Simulation summary

| formula | symmetry | theory | result |
|---|---|---|---|
| monoclinic Cd₃MgO₄ | Pm | DFT-PBEsol | volume of the unit cell 120.8 Å³; number of atoms in the cell 8; volume per atom 15.09 Å³ |
| tetragonal Al₂TiV | P4/mmm | DFT (r2SCAN) | conventional cell volume 60.08 Å³; number of formula units Z 1 |
| CrAsTe3 | C2/m | r2SCAN+rVV10 | cell volume V 546.8 Å³; number of atoms in the cell 20 |
| tetragonal Ca₂₄O₃₂Sn₃Xe | P4/mmm | r2SCANh | unit cell volume (Z = 1) 870.6 Å³ |
| trigonal Ga₃InN₆Sb₂ | P31m | DFT-PBEsol | unit cell volume 171.8 Å³; number of atoms in the cell 12; volume per atom 14.32 Å³ |
| tetragonal Ba₂Ge₂Sr | P4/mbm | DFT (r2SCAN) | volume of the unit cell 356.4 Å³; number of atoms in the cell 10 |
| SrB6 | Pm-3m | DFT-PBEsol | unit cell volume 72.67 Å³; number of atoms in the cell 7; volume per atom 10.38 Å³ |
| TiWN2 | P-6m2 | DFT (r2SCAN) | conventional cell volume (Z = 3) 120.0 Å³ |
| Fr2Na3LiP2 | Pm | PET-MAD-S 1.6 (machine-learned potential) | unit-cell volume 244.8 Å³; number of formula units Z 1; volume per atom 30.60 Å³ |
| Y2Ni2Si | Immm | MACE-MPA-0 (machine-learned potential) | cell volume 180.2 Å³; number of formula units Z 2; volume per atom 18.02 Å³ |
| Cu7Si | Fm-3m | DFT (LDA) | cell volume V (Z = 4) 352.2 Å³ |
| tetragonal HfIr₂Nb | P4/mmm | DFT (r2SCAN) | cell volume V (Z = 1) 66.16 Å³ |
| fcc Cs | - | DFT (r2SCAN) | unit cell volume (4 atoms) 498.0 Å³ |
| rhombohedral Au₂Ga₂Mg₂Zr | R3̄m | SCAN+rVV10 | cell volume (hexagonal axes) 379.7 Å³; number of formula units Z 3; volume per atom 18.08 Å³ |
| cubic AlTa₃ | Pm3̄n | revTPSS | volume of the conventional unit cell (Z = 2) 136.5 Å³; volume per atom 17.06 Å³ |
| orthorhombic AlC₂N₄Na | Pbcn | B3LYP | unit-cell volume 356.5 Å³; number of formula units Z 4; volume per atom 11.14 Å³ |
| tetragonal Ga₅RhU | P4/mmm | DFT (r2SCAN) | volume of the unit cell (Z = 1) 126.6 Å³ |
| Li3BiO4 | P42/mnm | r2SCANh | cell volume V (Z = 4) 317.1 Å³ |
| triclinic As₇In₂₄RhSe₄₈ | P1 | r2SCAN+rVV10 | unit cell volume 2178 Å³; number of formula units Z 1 |
| orthorhombic HfPd₄Pt₃ | Immm | DFT (r2SCAN) | volume of the unit cell (Z = 2) 248.7 Å³ |
| hexagonal Hg₃Pt₂Sr | P6/mmm | MS-B86bl | unit cell volume 135.9 Å³; number of formula units Z 1; volume per atom 22.65 Å³ |
| HfZr3Pd2 | P4mm | hybrid DFT (HSE06) | cell volume 119.2 Å³; number of formula units Z 1 |
| tetragonal In₂Mn | P4/mmm | DFT-PBEsol | volume of the unit cell 61.09 Å³; number of atoms in the cell 3 |
| tetragonal CrNa₃O₈ | I4̄2m | DFT-PBEsol | unit cell volume 274.4 Å³; number of formula units Z 2 |
| tetragonal Si₄TaW | P4/mmm | DFT-PBEsol | unit cell volume (6 atoms) 83.09 Å³; volume per atom 13.85 Å³ |
| orthorhombic BiO₄Sb | Pnna | DFT (r2SCAN) | unit cell volume (Z = 4) 323.0 Å³ |
| zinc-blende CdS | F-43m | DFT-PBE | cell volume 208.8 Å³; number of formula units Z 4 |
| cubic AsMnMo | F4̄3m | PET-OMat-S (machine-learned potential) | unit-cell volume (Z = 4) 180.6 Å³ |
| tetragonal C₂Y | - | PET-OMat-S (machine-learned potential) | conventional cell volume 83.73 Å³; number of atoms in the cell 6; volume per atom 13.96 Å³ |
| hexagonal CCsPr₃Te₃ | P6₃/m | r2SCAN+rVV10 | unit cell volume (Z = 2) 554.7 Å³ |
| trigonal AlGaN₂ | P3m1 | DFT-PBEsol | unit cell volume (4 atoms) 43.68 Å³; volume per atom 10.92 Å³ |
| orthorhombic Cd₂MgSSe₂ | Imm2 | DFT-PBE | unit cell volume 329.1 Å³; number of atoms in the cell 12; volume per atom 27.43 Å³ |